Calculated properties

At the r2SCAN+rVV10 level, K₂V₃O₈ in #100 shows a density ρ of 2.97 g/cm³, an energy relative to competing phases of -4 meV atom⁻¹ and a cohesive energy Ec of 5.64 eV per atom.
At the PET-OMat-S (machine-learned potential) level, SnSi₃ in #115 shows a mean atomic volume of 23.8 Å³ per atom.